DFT results

When Y8PtSe3S4 in R-3m is calculated with r2SCAN, the average volume of yttrium atoms by Bader partitioning is 15.5 Å3, the average volume of platinum atoms by Bader partitioning is 34.8 Å3, the average volume of selenium atoms by Bader partitioning is 31.1 Å3 and the average volume of sulfur atoms by Bader partitioning is 28.0 Å3.
When ZrPdAs in Pmmn is calculated with r2SCAN, the Im ε_inter at ħω = 0.5 eV is 49, the Im ε_inter at ħω = 0.75 eV is 32, the Im ε_inter at ħω = 1 eV is 25, the Im ε_inter at ħω = 1.25 eV is 23, the Im ε_inter at ħω = 1.5 eV is 20 and the Im ε_inter at ħω = 2 eV is 18.